{"compound": "ordered SrMgPdSn1.5Ge0.5", "space_group": "No. 5", "method": "HISS", "unit-cell volume [Å³]": 479.1, "number of atoms in the cell": 20}